Computed values

DFT (LDA) predicts that Ca3BrCl5 (Amm2) (remark: doubtful: it includes the strain energy of another functional's geometry) has a formation enthalpy of -2.53 eV/atom. DFT-r2SCAN predicts that NbPd₄Pt (Cmmm) has a formation enthalpy of -0.41 eV/atom. DFT-PBEsol gives HgZnSeTe (C2) (P1 order with 50% unlike pairs) a formation enthalpy of -0.34 eV/atom. DFT-r2SCAN gives Li₃RhO₄ (Cmmm) (remark: not the ground state) a formation enthalpy of -1.61 eV/atom. DFT-r2SCAN gives CAS2 (P3̄c1) a formation enthalpy of -3.25 eV/atom. As measured, CaAl2Si2O8 (anorthite, P-1) has a formation enthalpy of -4231.9 kJ/mol (298 K, calorimetry). r2SCAN+D4 gives Sc₂ZrC₂Bi₂ (R3̄m) a formation enthalpy of -0.66 eV/atom. RPA@r2SCAN gives Mo₃B₄ (Immm) a formation enthalpy of -0.42 eV/atom. DFT-HSE06 predicts that TaRhNi4 (F-43m) has a formation enthalpy of -0.20 eV/atom. rev-vdW-DF2 gives WTa2S2Te4 (P3m1) a formation enthalpy of -0.39 eV/atom. PET-MAD-S 1.6 (machine-learned potential) predicts that NbAgIrCu (Pmmm) has a formation enthalpy of 0.08 eV/atom. BEEF-vdW predicts that Sr2HfIrO6 (C2/m) (remark: doubtful: it includes the strain energy of another functional's geometry) has a formation enthalpy of -2.56 eV/atom. DFT-r2SCAN predicts that PbCdSn₂S₄ (P2/m) has a formation enthalpy of -0.53 eV/atom.